Simulation summary

Ag$_3$La (space group Pmmn) was studied in DFT-r2SCAN, where its color coordinate L* equals 81, its CIELAB a* (+ red, − green) equals -1, its colour coordinate b* equals 10 and its CIE 1976 a,b chroma equals 10.

Zn$_5$Ir$_2$Ca$_5$ (space group C2/m) was studied in DFT-r2SCAN, where its color coordinate L* equals 77, its CIELAB a* (+ red, − green) equals 0.00, its colour coordinate b* equals 3 and its CIE 1976 a,b chroma equals 3.

CuRh$_4$Zr$_5$ (space group P4/mmm) was studied in DFT-r2SCAN, where its color coordinate L* equals 74, its CIELAB a* (+ red, − green) equals 7, its colour coordinate b* equals 18 and its CIE 1976 a,b chroma equals 20.

Within DFT-r2SCAN, Al$_3$Zn$_{13}$ (space group Amm2) is found to have a color coordinate L* of 95, a CIELAB a* (+ red, − green) of 0.00, a colour coordinate b* of -1 and a CIE 1976 a,b chroma of 1.

Within DFT-r2SCAN, Zn$_{11}$Dy$_3$ (space group Immm) is found to have a color coordinate L* of 80, a CIELAB a* (+ red, − green) of 4, a colour coordinate b* of -1 and a CIE 1976 a,b chroma of 4.

Within DFT-r2SCAN, SnIn$_{11}$ (space group P6/mmm) is found to have a color coordinate L* of 96, a CIELAB a* (+ red, − green) of 0.00, a colour coordinate b* of 0.00 and a CIE 1976 a,b chroma of 0.00.

RhNb$_4$Ta$_4$ (space group I4/mmm) was studied in DFT-r2SCAN, where its color coordinate L* equals 83, its CIELAB a* (+ red, − green) equals 1, its colour coordinate b* equals 5 and its CIE 1976 a,b chroma equals 5.

Within DFT-r2SCAN, Ca5AuZn2 (space group I4/mcm) is found to have a color coordinate L* of 87, a CIELAB a* (+ red, − green) of 0.00, a colour coordinate b* of -1 and a CIE 1976 a,b chroma of 1.

Within DFT-r2SCAN, Al$_2$MnZr (space group Cmcm) is found to have a color coordinate L* of 78, a CIELAB a* (+ red, − green) of 1, a colour coordinate b* of 1 and a CIE 1976 a,b chroma of 1.

Within DFT-r2SCAN, PtLaCaGe$_2$ (space group C2/m) is found to have a color coordinate L* of 71, a CIELAB a* (+ red, − green) of 1, a colour coordinate b* of 1 and a CIE 1976 a,b chroma of 1.

Ni$_2$Ba$_2$Ge (space group R$\bar{3}$m) was studied in r²SCAN+rVV10, where its color coordinate L* equals 73, its CIELAB a* (+ red, − green) equals 0.00, its colour coordinate b* equals -1 and its CIE 1976 a,b chroma equals 1.

Within DFT-r2SCAN, BaSr2Au9 (space group R-3m) is found to have a color coordinate L* of 82, a CIELAB a* (+ red, − green) of 6, a colour coordinate b* of 14 and a CIE 1976 a,b chroma of 15.

Sr4Au2N (space group I4/mmm) was studied in DFT-r2SCAN, where its color coordinate L* equals 65, its CIELAB a* (+ red, − green) equals 0.00, its colour coordinate b* equals 2 and its CIE 1976 a,b chroma equals 2.

Au4GaSn5 (space group Immm) was studied in DFT-r2SCAN, where its color coordinate L* equals 88, its CIELAB a* (+ red, − green) equals 1, its colour coordinate b* equals 3 and its CIE 1976 a,b chroma equals 3.

Within DFT-r2SCAN, Y6SnAs3S2 (space group C2/m) is found to have a color coordinate L* of 61, a CIELAB a* (+ red, − green) of 1, a colour coordinate b* of -5 and a CIE 1976 a,b chroma of 5.